First-principles data

Calculations on CsHf₄Ti₂Si₁₀Te₂ (Amm2) with r2SCAN+rVV10 yield a unit-cell volume of 1418 Å³ and a number of atoms in the cell of 76.
Calculations on Hg2Cd3Se3Te2 (R3m) with Stillinger-Weber (force field) yield a unit-cell volume (hexagonal axes) of 905.3 Å³ and a number of atoms in the cell of 30.
Calculations on HfVO₄ (P4̄m2) with DFT (PBEsol) yield a unit-cell volume (6 atoms) of 59.67 Å³ and a volume per atom of 9.945 Å³.
Calculations on ErRu₂Ge₂ (I4/mmm) with r2SCAN meta-GGA yield a unit-cell volume of 173.9 Å³ and a number of formula units Z of 2.
Calculations on GaAl₃P₃Sb (R3m) with DFT-LDA yield a unit-cell volume (hexagonal axes, 24 atoms) of 525.8 Å³.
Calculations on TiZr₂Ru (I4/mmm) with r2SCAN meta-GGA yield a unit-cell volume (Z = 4) of 298.5 Å³.
With PET-OMAD-S (machine-learned potential), we obtain for magnesium telluride (Fm3̄m) a unit-cell volume (Z = 4) of 205.8 Å³ and a volume per atom of 25.72 Å³.
Calculations on Al₃BN₄ (P4̄3m) with DFT-LDA yield a unit-cell volume (Z = 1) of 72.11 Å³ and a volume per atom of 9.014 Å³.
Calculations on barium metaplumbate (R3̄c) with r2SCAN meta-GGA yield a unit-cell volume (hexagonal axes) of 473.7 Å³ and a number of atoms in the cell of 30.
Calculations on MgZnSe₂ (R3̄m) with DFT (PBE) yield a unit-cell volume (hexagonal axes, 12 atoms) of 241.9 Å³.
With r2SCAN meta-GGA, we obtain for TaAuZn₂ (P4/mmm) a unit-cell volume of 62.76 Å³ and a number of formula units Z of 1.
Calculations on Fe₄O₅ (Cmcm) with r2SCAN+U yield a unit-cell volume of 361.4 Å³ and a number of formula units Z of 4.
Calculations on LiHfNO (Pmmn) with MACE-MPA-0+D3(BJ) (machine-learned potential) yield a unit-cell volume of 83.61 Å³, a number of formula units Z of 2 and a volume per atom of 10.45 Å³.
With DFT (PBE), we obtain for Cr₃Pd₇Au₂ (Pmmn) a unit-cell volume of 370.8 Å³ and a number of atoms in the cell of 24.
With DFT (PBEsol), we obtain for hcp tantalum a unit-cell volume of 36.23 Å³ and a number of atoms in the cell of 2.
Calculations on HfSn₂S₃Se₃ (R3) with HSE06+D3 yield a unit-cell volume (hexagonal axes, Z = 3) of 680.4 Å³.